First-principles data

| compound | space group | system | method | theoretical energy gap [eV] | experimental value |
|---|---|---|---|---|---|
| Ca3SiO5 | P4/ncc | - | HSE06 | 5.71 | - |
| Sn2Cd3SSe4 | Imm2 | on the lattice of Zn2Cd3SSe4 | optB86b-vdW | 0.71 | - |
| SrAgRb$_{2}$Cl$_{5}$ | Cmc2$_{1}$ | - | HSE06 | 4.60 | - |
| Pt$_{6}$MnCr | P4/mmm | +2% biaxial strain in the (110) plane | r2SCAN | 0.00 | - |
| CsBaAsSe4 | P21/m | - | HSE06 | 1.79 | - |
| Ag3Rh(PO4)2 | C2/m | - | HSE06 | 2.96 | - |
| InPd | Pm$\bar{3}$m | +2.25% uniaxial strain along [111], other dimensions held | PBEsol | 0.00 | unstrained InPd (B2, Pm-3m): band gap = 0 eV (a metal, no gap) |
| CuAuPd$_{4}$ | P4/mmm | - | r2SCAN+rVV10 | 0.00 | - |
| RbPSe$_{6}$ | Pca2$_{1}$ | - | r2SCAN+rVV10 | 2.11 | - |
| PaOBr2 | R3m | - | HSE06 | 1.88 | - |
| TaNa$_{3}$F$_{8}$ | C2/c | -2% biaxial strain in the (100) plane | B1WC | 6.85 | - |
| Sn$_{2}$Rh | I4/mcm | +2% biaxial strain in the (001) plane | PBEsol | 0.00 | unstrained Sn2Rh (C16, I4/mcm): band gap = 0 eV (a metal, no gap) |
| MoFr$_{2}$F$_{6}$ | I4/mmm | - | HSE06 | 2.32 | - |
| VScMgS$_{4}$ | Imma | - | r2SCAN | 0.46 | - |
| MoK$_{2}$F$_{6}$ | P$\bar{3}$m1 | - | HSE06 | 2.11 | - |
| Cd$_{5}$MgTe$_{6}$ | P3m1 | - | HSE06 | 1.71 | - |